DFT results

At the SevenNet-l3i5 (machine-learned potential) level, rhombohedral KClF$_{6}$ [R$\bar{3}$] (remark: doubtful) shows a unit cell volume (hexagonal axes) of 357.8 Å³, a number of formula units Z of 3 and a volume per atom of 14.91 Å³.
At the DFT (r2SCAN) level, tetragonal CaY$_{4}$Pt$_{5}$ [P4/mmm] shows a unit cell volume (Z = 1) of 211.8 Å³.
According to PBE+D3, cubic ordered Cs$_{0.5}$K$_{0.5}$MgF$_{3}$ [Fm$\bar{3}$m] has a unit cell volume (40 atoms) of 570.5 Å³.
At the MACE-MPA-0 (machine-learned potential) level, RhNi3Cu4 [I4/mmm] shows a unit cell volume of 191.3 Å³ and a number of formula units Z of 2.
According to DFT (LDA), Heusler ScPd2Al [Fm-3m] has a unit cell volume (16 atoms) of 243.2 Å³.
At the rev-vdW-DF2 level, TiMoReSe6 [Cm] shows a unit cell volume (18 atoms) of 371.6 Å³.
According to DFT (r2SCAN), monoclinic KCdClBr$_{2}$ [P2$_{1}$/m] has a unit cell volume of 308.7 Å³ and a number of formula units Z of 2.
At the DFT-PBE level, orthorhombic Zn$_{3}$SeTe$_{2}$ [F222] shows a unit cell volume of 659.4 Å³ and a number of atoms in the cell of 24.
According to PET-OMat-S (machine-learned potential), hexagonal SiGe$_{3}$ [P6$_{3}$mc] has a unit cell volume of 183.0 Å³ and a number of formula units Z of 2.
According to PET-OMat-S (machine-learned potential), orthorhombic ordered MgHfSb$_{0.5}$As$_{0.5}$ [Cmcm] has a unit cell volume (24 atoms) of 524.9 Å³ and a volume per atom of 21.87 Å³.
According to DFT (LDA), tetragonal TiTa$_{2}$Si$_{2}$ [P4/mbm] has a unit cell volume (Z = 2) of 148.4 Å³.
According to hybrid DFT (HSE06), cubic MgTiPtZn [F$\bar{4}$3m] has a unit cell volume (16 atoms) of 248.7 Å³.
According to MACE-MPA-0 (machine-learned potential), monoclinic NpSi$_{2}$ [C2/c] has a unit cell volume of 219.1 Å³, a number of formula units Z of 4 and a volume per atom of 18.26 Å³.
According to DFT (r2SCAN), cubic Ti$_{3}$Ir [Fm$\bar{3}$m] (remark: doubtful: the cells may be in different spin or electronic states, so their differences needn't come from the stated change) has a unit cell volume of 245.7 Å³ and a number of atoms in the cell of 16.
According to DFT (LDA), hexagonal La$_{2}$Te$_{2}$HF [P$\bar{6}$m2] has a unit cell volume of 132.6 Å³, a number of atoms in the cell of 6 and a volume per atom of 22.10 Å³.
At the DFT-PBEsol level, triclinic ordered Rb$_{0.75}$K$_{1.25}$PdSSe [P1] shows a unit cell volume of 515.8 Å³ and a number of atoms in the cell of 20.
At the DFT (LDA) level, orthorhombic GaAlPSb [Pmc2$_{1}$] shows a unit cell volume of 189.3 Å³ and a number of formula units Z of 2.
According to SG4, trigonal SrMgAg$_{2}$In$_{2}$ [P$\bar{3}$m1] has a unit cell volume of 144.8 Å³, a number of atoms in the cell of 6 and a volume per atom of 24.14 Å³.
According to DFT-PBE, hexagonal Na$_{2}$BaSnO$_{4}$ [P$\bar{6}$m2] has a unit cell volume (8 atoms) of 144.6 Å³.
According to DFT (r2SCAN), monoclinic Sr$_{2}$Bi$_{2}$O$_{3}$S$_{2}$ [C2] has a unit cell volume of 380.3 Å³, a number of atoms in the cell of 18 and a volume per atom of 21.13 Å³.
According to r2SCAN+U, rhombohedral SrMg$_{6}$Al$_{6}$Ti$_{2}$O$_{20}$ [R$\bar{3}$] has a unit cell volume (hexagonal axes) of 1032 Å³ and a number of formula units Z of 3.
According to DFT (LDA), tetragonal Fe$_{3}$Ir [P4/mmm] has a unit cell volume (4 atoms) of 47.14 Å³ and a volume per atom of 11.78 Å³.
According to DFT (r2SCAN), hexagonal MnBe$_{2}$ [P6$_{3}$/mmc] has a unit cell volume of 112.1 Å³, a number of atoms in the cell of 12 and a volume per atom of 9.340 Å³.
At the DFT-PBE level, orthorhombic ZrCoH$_{3}$ [Cmcm] shows a unit cell volume (Z = 4) of 158.2 Å³ and a volume per atom of 7.911 Å³.
According to PET-OMAD-S (machine-learned potential), cubic RbBaAs [F$\bar{4}$3m] has a unit cell volume of 487.1 Å³ and a number of atoms in the cell of 12.
According to r2SCAN+rVV10, tetragonal Cs$_{2}$PtBrCl$_{5}$ [I4mm] has a unit cell volume of 533.9 Å³ and a number of atoms in the cell of 18.
According to r2SCAN+rVV10, hexagonal W$_{2}$N$_{3}$ has a unit cell volume (10 atoms) of 111.3 Å³ and a volume per atom of 11.13 Å³.
According to DFT-PBEsol, Rh2Ni [P-3m1] has a unit cell volume (3 atoms) of 37.82 Å³ and a volume per atom of 12.61 Å³.
At the N12 level, monoclinic Sr$_{2}$CN$_{2}$Cl$_{2}$ [C2/m] shows a unit cell volume of 290.9 Å³, a number of atoms in the cell of 14 and a volume per atom of 20.78 Å³.
According to r2SCAN+rVV10, 3R-MoTe$_{2}$ [R3m] has a unit cell volume (hexagonal axes) of 232.4 Å³ and a number of atoms in the cell of 9.
At the rev-vdW-DF2 level, tetragonal In [I4/mmm] shows a unit cell volume (2 atoms) of 54.09 Å³.
At the SevenNet-0 (machine-learned potential) level, tetragonal ordered Hf$_{0.5}$Zr$_{0.5}$B [P4/mmm] shows a unit cell volume of 57.93 Å³ and a number of atoms in the cell of 4.